First-principles data

* LiPdH (I4122): r2SCAN unit-cell volume (24 atoms) 255.6 Å³, volume per atom 10.65 Å³
* AlWN2 (P3m1): r2SCAN unit cell volume (Z = 1) 44.25 Å³
* Au2InGa2 (P21/m): r2SCAN unit cell volume 201.1 Å³, number of atoms in the cell 10
* MoTiHfN3 (P3m1): WC unit cell volume 61.84 Å³, number of formula units Z 1, volume per atom 10.31 Å³
* V2HfN3 (P-3m1): PBEsol cell volume 56.61 Å³, number of formula units Z 1
* Nd2GeS (C2/c): r2SCAN unit cell volume 840.0 Å³, number of formula units Z 8
* BaVS3 (Cmcm): r2SCAN+rVV10 unit-cell volume (Z = 4) 473.8 Å³, volume per atom 23.69 Å³
* ZnCd3Te4 (R3m): Stillinger-Weber (force field) conventional cell volume (hexagonal axes, 24 atoms) 778.4 Å³
* RhIr2Mg3Si3 (P-62m): r2SCAN unit cell volume (Z = 1) 132.2 Å³, volume per atom 14.69 Å³
* BiSbOS2 (P4/nmm): HSE06+D3(BJ) unit-cell volume (10 atoms) 199.3 Å³
* TiNbRu3Al3 (Pmm2): vdW-DF3-opt2 cell volume V (Z = 1) 118.2 Å³
* PdCoFe2B2 (Pma2): PET-OMat-S (machine-learned potential) unit cell volume (Z = 2) 116.9 Å³